Simulation summary

crystal & symmetry & functional & result \\
\hline
CaNi4Ge2 & I4/mcm & r²SCAN & unit cell volume 394.8 Å³; number of formula units Z 4 \\
SrAl2S4 & I422 & LDA & volume of the conventional unit cell (Z = 2) 307.1 Å³ \\
LaF3 & P63/m & r²SCAN & unit-cell volume 131.9 Å³; number of formula units Z 2 \\
AcMn2Ge2 & I4/mmm & r²SCAN & volume of the conventional unit cell 210.2 Å³; number of formula units Z 2; volume per atom 21.02 Å³ \\